Sc4BiSb3Te4 in I4mm was studied in OFR2, where its unit cell volume (Z = 2) equals 644.6 Å³.
copper gallium ditelluride (CuGaTe₂) in Pna2₁ was studied in r2SCAN+rVV10, where its unit cell volume (Z = 4) equals 430.4 Å³.
Au₅InGa in P4/mmm was studied in r2SCAN meta-GGA, where its volume of the unit cell equals 130.5 Å³ and its number of atoms in the cell equals 7.
anhydrous lithium hydroxide (LiOH) in P4/nmm was studied in r2SCAN meta-GGA, where its unit cell volume (Z = 2) equals 52.74 Å³.
ZnBeTe₂ in Cmmm was studied in r2SCAN meta-GGA, where its volume of the unit cell equals 429.8 Å³, its number of formula units Z equals 4 and its volume per atom equals 26.86 Å³.
Within GGA-PBEsol, InRuGa in Cmcm is found to have a conventional cell volume of 194.0 Å³ and a number of formula units Z of 4.
Mg₆Ir₂Rh in P3̄m1 was studied in PET-OMAD-S (machine-learned potential), where its cell volume (Z = 1) equals 146.4 Å³.
In₂SeS in P3m1 was studied in PBE+D3(BJ), where its conventional cell volume (16 atoms) equals 442.2 Å³.
BaSrAuAs in F4̄3m was studied in DFT-LDA, where its unit cell volume (16 atoms) equals 441.3 Å³.
Within r2SCAN meta-GGA, silicon(IV) sulfide (SiS₂) in P4₂/nmc is found to have a cell volume V of 131.6 Å³ and a number of formula units Z of 2.
Within SevenNet-0 (machine-learned potential), Sc₂HfTe₄ in Cmmm is found to have a conventional cell volume of 391.7 Å³ and a number of formula units Z of 2.
Within GGA-PBEsol, TiNbGe in P4/nmm is found to have a unit cell volume (Z = 2) of 95.83 Å³.
Li₂AgSn in Fm3̄m was studied in PET-MAD-S 1.6 (machine-learned potential), where its unit cell volume equals 272.8 Å³ and its number of atoms in the cell equals 16.
Within BEEF-vdW, GdScWO₆ in P321 is found to have a unit-cell volume of 357.5 Å³ and a number of atoms in the cell of 27.
Within r2SCAN+rVV10, alpha-quartz germanium(IV) oxide in P3₁21 is found to have a unit cell volume (Z = 3) of 118.6 Å³.
KTmS₂ in R3̄m was studied in PET-OMat-S (machine-learned potential), where its conventional cell volume (hexagonal axes) equals 305.7 Å³ and its number of formula units Z equals 3.
Pd₃PtIn₄ in Pm was studied in r2SCAN meta-GGA, where its volume of the unit cell equals 146.1 Å³ and its number of formula units Z equals 1.
K₉Cu₂As₄ in R3̄m was studied in GGA-PBE, where its volume of the conventional unit cell (hexagonal axes, 45 atoms) equals 1535 Å³ and its volume per atom equals 34.11 Å³.
Within B3LYP, Ca₂Mg₅Si₈O₂₂(OH)₂ in C2/m is found to have a unit-cell volume (82 atoms) of 936.4 Å³ and a volume per atom of 11.42 Å³.
wurtzite InAs in P63mc was studied in RPBE, where its volume of the conventional unit cell (4 atoms) equals 122.5 Å³ and its volume per atom equals 30.62 Å³.
SrScAgS₃ in Cmcm was studied in GGA-PBEsol, where its conventional cell volume (Z = 4) equals 494.2 Å³.
Within HSE06 hybrid DFT, Rb4NaH5 in R-3m is found to have a unit-cell volume (hexagonal axes, 30 atoms) of 732.0 Å³.
ScAgSe2 in C2/m was studied in GGA-PBEsol, where its volume of the conventional unit cell equals 359.0 Å³ and its number of atoms in the cell equals 16.
Within DFT-LDA, dibismuth triselenide (Bi₂Se₃) in C2/m is found to have a volume of the unit cell of 272.6 Å³ and a number of atoms in the cell of 10.